ordered BaLaAgSe0.5S2.5 (space group No. 8)
functional: LDA
electron band mass: 0.26 m_0

MgInAlO4 (space group P4122)
functional: r2SCAN
electron band mass: 0.35 m_0